First-principles data

formula & space group & system & functional & bulk elastic modulus [GPa] \\
\hline
Ca₃PCl₃ & No. 221 & - & PET-MAD-S 1.6 (machine-learned potential) & 41 \\
Ta₅Ge₃ & No. 140 & - & r2SCAN & 211 \\
sodium peroxide & No. 189 & - & PBE & 48 \\
ErRh₂Si & No. 141 & non-spin-polarized & PBE & 149 \\